Simulation summary

formula  symmetry  functional  energy of Mn²⁺'s emission from r2SCAN+U [eV]
ZnAgPO4  P21/c, monoclinic  r²SCAN+U, scaled to measurement  2.27